Ga2PN [#123], -2.4% biaxial strain parallel to (001) by PET-OMAD-S (machine-learned potential) => lowest optical phonon at the zone centre (negative if imaginary) -250.2 cm⁻¹
Sr8N4S [#216] by r²SCAN+rVV10 => bulk modulus 43 GPa
hexagonal TaSi2(0001) on a hexagonal Ta2AlC(0001) substrate by r²SCAN+rVV10 => work of separation 5.25 J/m², shortest distance across 2.53 Å, contact potential -0.88 eV
K/CdSe(10-10) metal-semiconductor junction by r2SCAN => interface energy -2.37 J/m²
Mg2ZnO3 [#164], bands: hse06, direction: fastest, kelvin: 300, field: 300, length: 50, screening: 0.1625 by ensemble Monte Carlo (on r²SCAN's valleys corrected by HSE06, with an input set by hand) (remark: with an input chosen by hand) => maximum drift velocity of electrons 2.35 10⁷ cm/s, field at which electrons reach 90% of their maximum velocity 390 kV/cm, drift velocity of electrons at 300 kV/cm 1.84 10⁷ cm/s, mean energy of electrons at 300 kV/cm 0.116 eV, mean velocity of electrons over their first 50 nm at 300 kV/cm 1.77 10⁷ cm/s, electron mobility along the field by Monte Carlo 280 cm²/(V s)
CaMg4Zn2 [#166] by r2SCAN => electrons per atom (filled shells, Zn 3d) 10, band centre from the Fermi level (filled shells, Zn 3d) -7.34 eV
NiCu3 [Pm-3m] by r2SCAN => resistivity rise at 300 K 0.37 % per K, resistivity at 77 K 0.40 μΩ cm, resistivity of 8nm wire along best of three axes at 300 K 12 μΩ cm, current weighted mean free path at 300 K 28 nm, Drude lifetime at 300 K 42 fs, electronic thermal conductivity by Wiedemann Franz at 300 K 240 W/(m K)
Zn3As2O6 [#55] by r2SCAN => shear modulus 19.5 GPa, Young's modulus 52.2 GPa, Poisson ratio 0.34, density 4.26 g/cm³, hydrostatic bulk modulus 47.3 GPa, universal anisotropy index 0.78; vs expt.: density = 4.28 g/cm³ (reinerite, calculated from X-ray cell)